Calculated properties

crystal & symmetry & functional & result \\
\hline
orthorhombic AgTiO(AsO₄) & Pna2₁ & r²SCAN & cell volume V (Z = 8) 879.4 Å³; volume per atom 13.74 Å³ \\
trigonal Ca₂PdAu₃Cd₂ & P3m1 & HSE & cell volume V (Z = 1) 176.3 Å³ \\
cubic Fr₂TlRhF₆ & Fm3̄m & r2SCAN+SOC & cell volume V (Z = 4) 804.8 Å³ \\
hexagonal SrPtP & P6̄m2 & GGA-PBEsol & cell volume V 64.43 Å³; number of atoms in the cell 3 \\
monoclinic Sr₃Mg₂As₄ & C2/m & GGA-PBEsol & cell volume V (Z = 2) 466.5 Å³ \\
tetragonal ZnAl₂Se₄ & I4₁/a & r²SCAN & cell volume V (28 atoms) 800.2 Å³ \\
triclinic LiGeI₃ & P1 & r2SCAN+rVV10 & cell volume V 163.6 Å³; number of atoms in the cell 5 \\
monoclinic Y₆ScInN₈ & C2/m & SevenNet-0 (machine-learned potential) & cell volume V 455.7 Å³; number of formula units Z 2 \\